| Compound | Space group | Functional | Result | experiment |
|---|---|---|---|---|
| Tl$_{2}$SiSe$_{3}$ | P$\bar{1}$ | DFT-r2SCAN | band gap's slope at 300 K (by vibrations at a fixed lattice) -0.59 meV/K; band gap's zero point shift (by vibrations at a fixed lattice) -94 meV; band gap's shift at 300 K (by vibrations at a fixed lattice) -233 meV | - |
| YAgO2 | P63/mmc | DFT-r2SCAN | band gap's slope at 300 K (by vibrations at a fixed lattice) -0.69 meV/K; band gap's zero point shift (by vibrations at a fixed lattice) -317 meV; band gap's shift at 300 K (by vibrations at a fixed lattice) -460 meV | - |
| rhombohedral boron carbide | R$\bar{3}$m | DFT-r2SCAN | band gap's slope at 300 K (by thermal expansion) 0.00 meV/K; band gap's zero point shift (by thermal expansion) 4 meV; band gap's shift at 300 K (by thermal expansion) 4 meV | - |
| calcium magnesium sulfide (CaMg$_{5}$S$_{6}$) | C2/m | DFT-r2SCAN | band gap's slope at 300 K -0.63 meV/K; band gap's zero point shift -227 meV; band gap's shift at 300 K -330 meV; band gap's change from 0 to 300 K -103 meV; mean electronic permittivity 4.90 | - |
| CuGaTeSe | Cc | DFT-r2SCAN | band gap's slope at 300 K (by thermal expansion) -0.14 meV/K; band gap's zero point shift (by thermal expansion) -22 meV; band gap's shift at 300 K (by thermal expansion) -50 meV | - |
| sphalerite zinc telluride | - | DFT-r2SCAN | band gap's slope at 300 K -0.46 meV/K; band gap's zero point shift -57 meV; band gap's shift at 300 K -162 meV; band gap's change from 0 to 300 K -105 meV; mean electronic permittivity 7.80 | electronic permittivity 7.3 (optical dielectric constant) |